DFT (r2SCAN) gives Ti2TaGaC2 [P63/mmc] a bulk modulus B0 of 185 GPa.

r2SCAN+rVV10 predicts that trigonal AcLi2CsSb2 [No. 164] has a number of electrons in occupied 5p states per Cs atom of 6.0, a cesium 5p band centre (filled states only, valence band top at zero) of -9.41 eV, a number of electrons in occupied 6d states per Ac atom of 2.0, a number of electrons in occupied 5f states per Ac atom of 0.4, an actinium 5f band centre (filled states only, valence band top at zero) of -1.88 eV and a number of electrons in occupied 5s states per Sb atom of 1.6.